Simulation summary

With HSE06, we obtain for HfCo3B in #221 a unit-cell volume (Z = 1) of 55.06 Å³. With r²SCAN, we obtain for Ru3Ga2Ge3 in P-1 a unit cell volume of 240.8 Å³ and a number of atoms in the cell of 16.